Computed values

Compound & Symmetry & Functional & Remark & Result \\
\hline
cubic AgIn & #221 & DFT (r2SCAN) & - & total magnetic moment 0.00 μB per formula unit \\
orthorhombic Fe$_2$Ga$_5$Ge & #58 & DFT (r2SCAN) & - & magnetic moment 1.00 μB per formula unit \\
Cs3BrCl2 & P4/mmm & r2SCAN+rVV10 & - & total spin moment per formula unit 0.00 μB \\
rhombohedral I$_2$LuO$_2$Y & #160 & r2SCAN+rVV10 & - & magnetic moment 0.00 μB per formula unit \\
tetragonal GaInRh$_2$ & #123 & revTPSS & - & total magnetic moment per formula unit 0.00 μ_B \\
Co2Pd2PtMn4 & C2/m & DFT (PBEsol) & another spin order may be lower & net magnetic moment 16.79 μB per formula unit \\
TbNiGa2 & Cmcm & DFT (r2SCAN) & 4f moments left out & magnetic moment per formula unit 0.00 μB \\
C14 YMg2 & P63/mmc & DFT (r2SCAN) & - & net moment 0.00 μB/formula unit \\
orthorhombic Gd$_2$Mg$_3$Tl$_3$ & #69 & DFT (r2SCAN) & - & total spin moment per formula unit 0.00 μB \\
cubic CaMo$_2$O$_4$ & #227 & r2SCAN+U & - & total spin moment 0.00 μB/formula unit \\
KMo2SbO8 & P-1 & DFT (r2SCAN) & - & total spin moment 0.00 μB per formula unit \\
La2CoSn & Pnma & DFT (r2SCAN) & another spin order may be lower & magnetic moment per formula unit 0.75 μB \\
tetragonal AsCuMg & #99 & DFT (r2SCAN) & - & net moment 0.00 μB/formula unit \\
pavonite (AgBi$_3$S$_5$) & - & DFT-LDA & - & net moment per formula unit 0.00 μB \\
tetragonal CCrNZr & #123 & hybrid DFT (HSE06) & another spin order may be lower & magnetic moment 2.63 μB per formula unit \\
tetragonal CoNb$_2$Ru & #123 & optB86b-vdW & not the ground state & magnetic moment 1.56 μB/formula unit \\
orthorhombic Fe$_4$Ge$_2$Lu & #58 & DFT (r2SCAN) & - & net moment per formula unit 9.61 μB \\
orthorhombic BiInO$_3$ & #62 & DFT (r2SCAN) & - & magnetic moment 0.00 μB/formula unit \\
RhVSe4 & P-1 & r2SCAN+rVV10 & - & total magnetic moment 0.79 μB per formula unit \\
monoclinic AgI$_4$Sb & #15 & r2SCAN+rVV10 & - & total spin moment 0.00 μB per formula unit \\
tetragonal AgCdCuS$_4$Si & #82 & DFT (r2SCAN) & - & total spin moment 0.00 μB/formula unit \\
Rb4ZnO3 & P-1 & DFT (PBE) & - & total magnetic moment 0.00 μB per formula unit \\
YAl2 & Fd-3m & DFT (r2SCAN) & - & total magnetic moment 0.00 μB per formula unit \\
monoclinic AmBa$_2$O$_6$Yb & #12 & DFT (r2SCAN) & - & magnetic moment per formula unit 0.00 μB \\
tetragonal CoGa$_3$ & #136 & OFR2 & - & net moment per formula unit 0.00 μB \\
monoclinic NiO$_8$Te$_3$Zn & #5 & PBE+U & - & total magnetic moment 0.00 μB per formula unit \\
1T-CCl$_2$Gd$_2$ & - & r2SCAN+rVV10 & the magnetic order is undecided & magnetic moment per formula unit 0.00 μB \\
monoclinic CuLiO$_4$Sb & #10 & DFT (r2SCAN) & the magnetic order is undecided & total magnetic moment per formula unit 1.00 μB \\
Ba23PbMo8O48 & P1 & r2SCANh & - & total spin moment per formula unit 0.00 μB \\
Sr4Ga6O12(O2) & R3m & hybrid DFT (HSE06) & - & total spin moment 0.00 μB per formula unit \\
trigonal Cl$_3$Hg$_3$P & #164 & r2SCAN+rVV10 & - & net magnetic moment 0.00 μB per formula unit \\
Heusler Co$_2$MnSb & #225 & optB86b-vdW+SOC & - & total spin moment per formula unit 5.89 μB \\